Compound, Symmetry, Case, Functional, Result
hexagonal MoAs (molybdenum arsenide), P-6m2, "(11-20) facet, film thickness 6.6 Å", PBEsol+DMFT, electronic specific heat coefficient Cel/T 4.048 mJ/(mol K²)
rhombohedral Rb2K2HgSb2 (rubidium potassium mercury antimonide), R-3m, -, r²SCAN+rVV10, S_vib(50 K) 95.2 J/(mol K); S_vib(100 K) 191.1 J/(mol K); S_vib(200 K) 303.8 J/(mol K); S_vib(298 K) 372.4 J/(mol K); S_vib(600 K) 493.5 J/(mol K); S_vib(1000 K) 582.4 J/(mol K)
orthorhombic intermetallic YMg5Rh6, Cmmm, -, r2SCAN, ΔE_hull 1 meV/atom; atomization energy per atom 4.33 eV/atom; electronic DOS g(EF) 0.44 per eV per atom; Sommerfeld constant without mass enhancement 12.4 mJ/(mol K²); theoretical density 7.34 g/cm³
orthorhombic BiFeSe (bismuth iron selenide), Pbca, -, r2SCAN, ΔE_hull 240 meV/atom; atomization energy per atom 3.19 eV/atom; electronic DOS g(EF) 0.53 per eV per atom; Sommerfeld constant without mass enhancement 3.72 mJ/(mol K²); theoretical density 8.45 g/cm³; ΔEf with SOC -0.024 eV/atom